Simulation summary

tetragonal HgNa2SiSe4 [#121]; HISS; lowest q = 0 optical phonon frequency ν_opt (minus sign if imaginary): 33.04 1/cm
tetragonal Ni8CrV [#83], +2.4% (001) biaxial strain, out-of-plane dimension fixed; SevenNet-0 (machine-learned potential); lowest q = 0 optical phonon frequency ν_opt (minus sign if imaginary): 125.4 1/cm